{"formula": "RhPbH2F8", "sg": "C2/m", "xc": "r²SCAN+rVV10 shifted to the HSE06 gap", "nc(589 nm)": 1.58, "589 nm refractive index along an indicatrix axis inclined at 19° to b": 1.75, "refractive index at 589 nm for light polarized at 23° to a": 1.79}
{"formula": "RaLa2ZnS5", "sg": "I4/mcm", "xc": "r²SCAN+rVV10 shifted to the HSE06 gap", "refractive index for 589 nm light polarised normal to the c axis": 2.64, "nc(589 nm)": 2.59}
{"formula": "MoOCl4", "sg": "P-1", "xc": "r²SCAN+rVV10 shifted to the HSE06 gap", "RI at 589 nm (25° from the c axis)": 2.12, "589 nm refractive index along an indicatrix axis inclined at 44° to b": 2.67, "refractive index at 589 nm for light polarized at 34° to a": 2.90}
{"formula": "NiAg2TlF8", "sg": "P2/m", "xc": "r²SCAN+U shifted to the HSE06 gap", "RI at 589 nm (along b)": 1.35, "refractive index at 589 nm for light polarized at 39° to a": 1.80, "RI at 589 nm (42° from the c axis)": 2.27}